According to r2SCAN, WPd₃Pt₄ in I4/mmm has a volume of the unit cell of 242.4 Å³ and a number of formula units Z of 2.
At the PET-OMAD-S+D3(BJ) (machine-learned potential) level, MgZnW2O8 in P2 shows a volume of the unit cell of 129.1 Å³ and a number of formula units Z of 1.
According to PET-OMat-S (machine-learned potential), SrSnS₃ in Amm2 has a volume of the unit cell of 255.8 Å³ and a number of atoms in the cell of 10.
According to r2SCAN, Ti₅Ge₄ in Pnma has a volume of the unit cell (Z = 4) of 574.9 Å³ and a volume per atom of 15.97 Å³.
According to r2SCAN, Zr₃In in Pm3̄n has a volume of the unit cell (8 atoms) of 179.8 Å³.
At the r2SCAN level, NaBiTi2O6 in P4mm shows a volume of the unit cell (Z = 1) of 117.4 Å³.
According to r2SCAN+rVV10, Cs₅Co₂Fe₂O₉ in P1 has a volume of the unit cell (18 atoms) of 339.5 Å³.
At the PBEsol level, PbGe in R3m shows a volume of the unit cell (hexagonal axes) of 946.4 Å³ and a number of atoms in the cell of 30.
At the LAK level, Zr₂Ag in I4/mmm shows a volume of the unit cell (Z = 2) of 136.1 Å³ and a volume per atom of 22.68 Å³.
According to r2SCAN+D4, corundum-type In2O3 in R-3c has a volume of the unit cell (hexagonal axes) of 379.9 Å³ and a number of atoms in the cell of 30.
At the PBEsol level, BaVCoP₂ in I4̄m2 shows a volume of the unit cell (10 atoms) of 183.0 Å³.
At the LDA level, GaAsSiS in P3m1 shows a volume of the unit cell (4 atoms) of 85.95 Å³.